DFT results

| Compound | Symmetry | Functional | Result |
|---|---|---|---|
| CeBaS3 | Pnma | r²SCAN+rVV10 | band centre from the valence band top (filled shells, S 3p) -1.24 eV |
| Sn3KBr7 | C2/m | r²SCAN+rVV10 | band centre from the valence band top (filled shells, Br 4p) -2.41 eV |